| compound | space group | system | functional | result |
|---|---|---|---|---|
| Ni0.875Cu0.125O | Fm-3m | random solid solution | r2SCAN+U | alloy mixing energy E_mix 9.5 meV atom⁻¹; ΔH_mix/[x(1 − x)] 0.175 eV per shared site; net spin magnetization 0.00 μ_B/atom; density 6.80 g/cm^3; excess volume relative to Vegard's law 0.2 % |
| AlSbAs (74.5% As) | F-43m | random solid solution | r2SCAN+rVV10 | alloy mixing energy E_mix 22.5 meV atom⁻¹; ΔH_mix/[x(1 − x)] 0.237 eV per shared site; density 3.90 g/cm^3; excess volume relative to Vegard's law -0.1 % |
| Ca0.75Ce0.25Rh2 | Fd-3m | random solid solution | r2SCAN | alloy mixing energy E_mix -21.6 meV atom⁻¹; ΔH_mix/[x(1 − x)] -0.345 eV per shared site; net spin magnetization 0.00 μ_B/atom; density 8.50 g/cm^3; excess volume relative to Vegard's law -0.2 % |